First-principles data

* SrIr$_3$Ge$_2$ (space group P6/mmm): the RPA on formation and cohesion (on r2SCAN's orbitals) RPA atomization energy per atom 5.68 eV per atom, RPA formation energy -0.516 eV per atom
* BaPt$_4$Al$_4$, (101)-cut slab, about 8 Å thick (on the ordered crystal's own axes), with Zn for the outermost Al: PBEsol mean nearest-neighbour distance 2.515 Å, separation of the outermost nuclei along the surface normal 7.178 Å, nearest-neighbour separation between a substitutional atom and the host film 2.487 Å
* HfVSi$_2$O$_7$ (space group C2): TM (remark: doubtful: it includes the strain energy of another functional's geometry) ΔE$_f$ -2.86 eV per atom
* Y2AgGe3 (space group Fmmm): r2SCAN ρλ along the worst axis 39.5 ×10⁻¹⁶ Ω m²
* Ba$_2$LaZn$_2$TaO$_8$ (space group P4/mmm), free holes: HSE06 + SOC 600 K Seebeck coefficient when doped to 1e+18 carriers per cubic centimeter 607 μV K⁻¹, 600 K Seebeck coefficient when doped to 1e+19 carriers per cubic centimeter 409 μV K⁻¹, 600 K Seebeck coefficient when doped to 1e+20 carriers per cubic centimeter 217 μV K⁻¹, 600 K Seebeck coefficient when doped to 1e+21 carriers per cubic centimeter 55 μV K⁻¹
* SrCaMgF$_6$ (space group P$\bar{3}$1c): r2SCAN frequency ω of the strongest infrared-active mode 366 cm-1, integrated intensity of the strongest infrared absorption band 719 km/mol, IR intensity summed over all modes 2233 km/mol, frequency of the highest polar LO mode 528 cm-1
* K$_2$WSe$_4$ (space group Pnma): r2SCAN+rVV10 net magnetic moment μ 0.00 μ_B/atom
* (1 0 1) HfWSi surface (space group Pnma), terminated by HfSi over Hf: r2SCAN surface relaxation Δz of the outer Hf atoms (relative to the slab center, outward positive) -0.18 Å, surface relaxation Δz of the outer Si atoms (relative to the slab center, outward positive) 0.03 Å
* Nb$_2$OF$_8$ (space group P2/c), vacancy on the fluorine sublattice, site 4g at 0.46 0.1 0.08: HSE06 charge-state transition level (+/0) referenced to the VBM 4.71 eV, charge-state transition level (+/0) under the CBM 1.67 eV
* SrTiO$_3$ (space group P2$_1$/m), at 600 K: r2SCAN median phonon MFP for thermal transport 7.8 nm, median phonon group velocity (heat-carrying modes) 3.1 km s⁻¹, median relaxation time τ of the heat carriers 2.3 ps
* Pt(111) on ScN(001) (rock salt structure): r2SCAN+rVV10 vertical distance across the interface 2.26 Å
* zircon TbVO$_4$: derived from HSE06, and from the study of doping limits (r2SCAN, against HSE06's band edges) Fermi energy range ΔE$_F$ between the two doping limits 4.58 eV
* La$_3$RuTe (space group Pnma): r2SCAN+rVV10 calculated E$_g$ 0.00 eV
* MoSi$_2$C$_3$ (space group I$\bar{4}$m2): PET-OMAD-S (machine-learned potential) (remark: without LO-TO splitting) ω$_{max}$(Γ) 796 cm-1
* Ca6FeN5 (space group C2): HSE06 calculated E$_g$ 1.86 eV
* Ta$_2$O$_3$Br$_3$ (space group Amm2): HSE06 ΔE$_f$ -2.04 eV per atom
* glassy B$_{19}$Si$_{19}$O$_{52.7}$N$_{9.3}$: r2SCAN+rVV10 (remark: a learned potential made the glass; the cells have voids) clamped-ion relative permittivity 2.38, relative permittivity ε$_r$ (static) 4.10
* Er$_2$(CO$_3$)$_3$ (space group I2$_1$3): r2SCAN Er 5d electron count per atom (filled states) 1.1, band center ε_5d − E$_{VBM}$ of occupied Er states -3.04 eV, C 2p electron count per atom (filled states) 1.4, band center ε_2p − E$_{VBM}$ of occupied C states -5.23 eV, O 2p electron count per atom (filled states) 4.7, band center ε_2p − E$_{VBM}$ of occupied O states -2.51 eV
* LiCuRuF$_6$ (space group Pc), Mössbauer signal from 99Ru nuclei: r2SCAN isomeric shift of ruthenium referred to Ru metal -0.69 mm/s, Ru quadrupole coupling constant -1.30 mm/s, principal component of the electric field gradient at the ruthenium site -16.7 ×10²¹ V/m², EFG asymmetry parameter η at the Ru site 0.22
* Y$_3$GaC (space group Pm$\bar{3}$m), free holes: r2SCAN + SOC (remark: The undoped crystal's own electrons and holes change the coefficient by 10 μV/K or more up to 10²⁰ per cm³ at 300 K, up to 10²⁰ at 600 K and up to 10²¹ at 900 K, and the second set's often at heavier doping and lower temperature too. Those values, of which some even have their sign reversed, hang on the overlap, and on giving electrons and holes the same relaxation time. r2SCAN can close a real gap. HSE06 gives these bands no gap) maximum PF/τ at 300 K 9.7 ×10¹⁰ W/(m K² s), maximum PF/τ at 600 K 27 ×10¹⁰ W/(m K² s), maximum PF/τ at 900 K 32 ×10¹⁰ W/(m K² s)
* SnPbGe$_4$S$_2$Te$_4$ (space group Cm), +1.5% biaxial strain in the (001) plane: HSE06 average volume per atom 27.8 Å³/atom
* glassy Al$_{19.6}$Y$_{9.4}$Zr$_{7.1}$Ba$_{3.1}$O$_{60.8}$: r2SCAN (remark: a learned potential made the glass) DC dielectric constant 13.304
* Ba$_5$Sc$_6$O$_{14}$ (space group Cmc2$_1$): r2SCAN elastic tensor component C$_{44}$ 27.8 GPa, elastic tensor component C$_{55}$ 6.2 GPa, elastic tensor component C$_{66}$ 13.7 GPa
* LiCu2Mn6Te9 (space group Cm): PBEsol ρ 5.42 g/cm3, decomposition energy (negative if stable) 224 meV/atom, DOS at the Fermi level 0.47 per eV per atom
* K$_4$ZnSi$_2$O$_7$ (space group P$\bar{1}$): r2SCAN conduction-band effective mass 0.55 m_e
* ScMg3Zn8 (space group P3m1): r2SCAN principal component of the electric field gradient at the scandium site -0.62 ×10²¹ V/m², EFG asymmetry parameter η at the Sc site 0.00, Sc quadrupolar coupling constant C$_Q$ (absolute value) 3.27 MHz, highest NQR transition frequency for Sc 0.701 MHz
* Pt7Cu (space group Fm-3m): r2SCAN lowest q = 0 optical phonon frequency ν$_{opt}$ (minus sign if imaginary) 85.97 cm-1
* BaMgS$_2$ (space group P4/nmm): r2SCAN + SOC spin splitting of the valence band 0.00 meV, valence-band spin-splitting constant 0.00 eV Å, conduction-band spin splitting 0.00 meV, conduction-band spin-splitting coefficient α 0.00 eV Å
* Y$_4$PtAu$_3$ (space group Pmm2): r2SCAN (remark: metallic, and in good metals electrons carry most of the heat) Pugh's ductility index (B/G) 3.74, longitudinal wave speed c$_L$ 3.55 km s⁻¹, shear-wave speed c$_s$ 1.58 km s⁻¹, average sound speed v$_{avg}$ 1.78 km s⁻¹, T$_D$ 185 K, minimum lattice thermal conductivity 0.46 W/(m K)
* PdCu$_3$Zn (space group C2/m): r2SCAN width of the photon-energy range with hyperbolic dispersion 0.00 eV, average imaginary part of the interband relative permittivity (800–2500 nm) 17
* Mn7SiO12 (space group I41/acd), at 300 K: r2SCAN+U lattice thermal conductivity 3.2 W/(m K), isotopically pure lattice thermal conductivity 3.2 W/(m K), lattice thermal conductivity of a polycrystal with 100 nm grains 2.4 W/(m K), lattice thermal diffusivity 1.1 mm²/s, heat capacity at constant volume (C$_v$) 2.94 MJ/(m³ K), C$_v$-weighted anharmonic phonon linewidth as % of frequency 2.2
* SiGe(001) covered by HfN: r2SCAN with HSE06 band edges (remark: this method failed a lab check: a barrier's change between two nitrides or other such compounds on Si or Ge) Φ$_{Bn}$ 0.819 eV, Φ$_{Bp}$ 0.215 eV